Simulation summary

At the r²SCAN level, trigonal cesium gold antimonide (Cs2Au2Sb) (space group P-3m1) shows a net magnetic moment of 0.00 μB per atom.

According to rev-vdW-DF2, rhombohedral PbSb2S4 (space group R-3m) has a density of 5.49 g/cm³ and an energy above competing phases of 42 meV/atom. Experimentally, PbSb2S4 (zinckenite, P63) has a density of 5.21 g/cm³ (natural mineral, specific gravity).

At the r²SCAN+rVV10 level, ScTeBr (space group Pmmn) shows a density-of-states mass of the electrons of 2.31 mₑ, an electron mass in the lightest direction of 1.01 mₑ, an electron mass in the heaviest direction of 2.18 mₑ, an electrons' distance to the next band at their edge of 0.00 eV, a density-of-states mass of the holes of 0.97 mₑ and a hole mass in the lightest direction of 0.19 mₑ.

According to r²SCAN, the (100) surface of HoIrSi3 (space group I4mm) has a work function of 4.35 eV.